DFT results

According to r²SCAN+rVV10 shifted to the HSE06 gap, Rb4CuAuAs2 in C2/m has a computed onset above band gap of 0.50 eV, an onset of direct absorption at 10 per μm of 2.46 eV, a direct absorption at 589 nm of 0.49 per μm and an efficiency of an ideal solar cell 0.5 μm thick by direct absorption of 18.3 %.
At the r²SCAN+rVV10 level, P-4m2 AlInP2(112) [zincblende (110)] on I-42d ZnSnAs2(110), fit 3 (remark: not checked against measurements) shows a valence offset (film less substrate) of -0.80 eV and a conduction offset (film less substrate) of 0.73 eV.